First-principles data

crystal & symmetry & theory & interband contribution to ε$_2$ at 0.5 eV & interband contribution to ε$_2$ at 0.75 eV & interband contribution to ε$_2$ at 1 eV & interband contribution to ε$_2$ at 1.25 eV & interband contribution to ε$_2$ at 1.5 eV & interband contribution to ε$_2$ at 2 eV \\
\hline
Ga$_6$Sn & P4/nbm & r²SCAN & 220 & 160 & 151 & 99 & 66 & 31 \\
Sr$_2$YZn$_4$Si$_4$ & Immm & r²SCAN & 16 & 12 & 14 & 15 & 12 & 14 \\